Computed values

1. monoclinic BiScSe3 (P2_1/m): HSE06 with spin–orbit coupling undoped Seebeck coefficient along the best-conducting direction at 600 K 108 uV/K, undoped Seebeck coefficient along the best-conducting direction at 900 K 58 uV/K, Seebeck coefficient α without doping (second most conductive axis, T = 600 K) -245 uV/K, Seebeck coefficient α without doping (second most conductive axis, T = 900 K) -134 uV/K, intrinsic Seebeck coefficient along the least conductive principal axis at 600 K 318 uV/K, intrinsic Seebeck coefficient along the least conductive principal axis at 900 K 311 uV/K
2. trigonal Tm2O2Se (P-3m1): DFT (r2SCAN) electron occupation of the 5d subshell per thulium atom 1.3, occupied Tm 5d band center relative to the valence band maximum -3.71 eV, electron occupation of the 2p subshell per oxygen atom 4.9, occupied O 2p band center relative to the valence band maximum -3.75 eV, electron occupation of the 4p subshell per selenium atom 4.7, occupied Se 4p band center relative to the valence band maximum -2.04 eV
3. monoclinic Hf2ZrTaTi8 (C2/m): DFT (r2SCAN) electronic density of states near the Fermi level (within about 0.4 eV) 1.057 states/eV per atom, Γ-point frequency of the computational cell's topmost phonon branch 273.3 cm^-1, E_mix (ref. HfZrTi4 and HfTaTi4, both Immm) 4.054 meV/atom
4. rhombohedral In2Al6As3Sb5 (R3m), Si substituting for Sb (SiSb) (site 5 of 5), on 1 of 15 sublattice sites: hybrid DFT (HSE06) (remark: doubtful: it includes the strain energy of another functional's geometry) substitution energy 1.4 eV
5. rhombohedral Zr2GeTe (R3m): DFT (r2SCAN) mean Bader atomic volume of zirconium 16.0 Å3, mean Bader atomic volume of germanium 26.0 Å3, mean Bader atomic volume of tellurium 32.7 Å3
6. Ba3SnS4 (Pmm2): r2SCAN+rVV10 and r2SCAN Raman shift of the strongest line 138 cm^-1, area percentage of the strongest Raman peak 38, scattering efficiency of the most intense Raman band 2900 ×10⁻⁹ per cm per sr, spectrally integrated Raman efficiency (all bands) 7700 ×10⁻⁹ per cm per sr, isotropic average of the electronic dielectric tensor 6.11
7. DyAgCu4 (F-43m), -2% biaxial strain in the (111) plane: DFT (r2SCAN) (remark: doubtful) electronic density of states near the Fermi level (within about 0.2 eV) 1.317 states/eV per atom
8. MnTiTeO6 (P-31c): r2SCAN+U specific heat at constant volume at 298 K 0.504 J/(g K)
9. monoclinic KMnSn3O8 (Cm): r2SCAN+U heat of formation -2.0 eV per atom
10. orthorhombic Zr6FeCo (Amm2): DFT (r2SCAN) V_zz(Fe) 4.43 ×10²¹ V/m², asymmetry parameter of the electric field gradient at Fe 0.29, V_zz(Co) 8.23 ×10²¹ V/m², asymmetry parameter of the electric field gradient at Co 0.17, magnitude of C_Q(Co) 83.5 MHz, highest-frequency Co NQR line 17.8 MHz
11. hexagonal K4I2O9 (P6_3/mmc), p-type transport: r2SCAN with spin–orbit coupling (remark: The holes are so heavy that they may hop rather than move in bands, which the calculation assumes) Seebeck coefficient (1e+18 cm⁻³ doping, 600 K) 735 uV/K, Seebeck coefficient (1e+19 cm⁻³ doping, 600 K) 537 uV/K, Seebeck coefficient (1e+20 cm⁻³ doping, 600 K) 338 uV/K, Seebeck coefficient (1e+21 cm⁻³ doping, 600 K) 135 uV/K
12. I-42d CdGeAs2(100) covered by I-42d MgGeP2(001): hybrid DFT (HSE06) (remark: not checked against measurements) barrier height for holes going from MgGeP2 to CdGeAs2 -0.68 eV, barrier height for electrons going from CdGeAs2 to MgGeP2 0.95 eV
13. cubic CuV4Te8 (F-43m): r2SCAN+rVV10 B_0 55 GPa
14. rhombohedral Ba2MnNbS6 (R-3m): DFT (r2SCAN) average net Bader charge per Ba atom 1.56 e, average net Bader charge per Mn atom 1.32 e, average net Bader charge per Nb atom 2.04 e, average net Bader charge per S atom -1.08 e
15. monoclinic Pd3PtBi4 (Cm): DFT (r2SCAN) DOS(E_F) 0.42 per eV per atom
16. tetragonal Ba4As2P (I-42d): hybrid DFT (HSE06) size of the largest magnetic moment inside any arsenic atomic sphere 0.25 μB, size of the largest magnetic moment inside any phosphorus atomic sphere 0.17 μB